First-principles data

According to r2SCAN, Zr2As (space group I4/mmm) has a principal component of the electric field gradient at the arsenic site of -1.00 ×10²¹ V/m², a quadrupole asymmetry parameter for arsenic of 0.00, an absolute value of eQV_zz/h at the arsenic nucleus of 7.54 MHz and an As NQR frequency ν_NQR (highest line) of 3.77 MHz.